Compound, Symmetry, Functional, Result
Mn13Al4Sb2Si2O28, C2/m, r2SCAN+U, average Bader volume of Mn 10.7 Å^3; average Bader volume of Al 3.5 Å^3; average Bader volume of Sb 9.0 Å^3; average Bader volume of Si 2.8 Å^3; average Bader volume of O 14.1 Å^3
BaCaWF7, P2_1/c, r2SCAN+U, average Bader volume of Ba 24.6 Å^3; average Bader volume of Ca 11.6 Å^3; average Bader volume of W 13.7 Å^3; average Bader volume of F 14.6 Å^3
Ni2PdSe2, I4/mmm, r²SCAN, average Bader volume of Ni 11.1 Å^3; average Bader volume of Pd 17.2 Å^3; average Bader volume of Se 19.5 Å^3
Cs3UNp2Se6, C2/m, r2SCAN+rVV10, average Bader volume of Cs 38.1 Å^3; average Bader volume of U 23.1 Å^3; average Bader volume of Np 22.8 Å^3; average Bader volume of Se 37.6 Å^3
LiInP2Se6, C2, r2SCAN+rVV10, average Bader volume of Li 3.8 Å^3; average Bader volume of In 17.1 Å^3; average Bader volume of P 14.6 Å^3; average Bader volume of Se 32.2 Å^3
Ba4SrPa3O12, Im-3m, r²SCAN, average Bader volume of Ba 26.3 Å^3; average Bader volume of Sr 15.2 Å^3; average Bader volume of Pa 15.7 Å^3; average Bader volume of O 16.1 Å^3
La3Rh2, P-3m1, r²SCAN, average Bader volume of La 28.2 Å^3; average Bader volume of Rh 30.8 Å^3
V2O5, C2/m, r²SCAN, average Bader volume of V 6.9 Å^3; average Bader volume of O 14.7 Å^3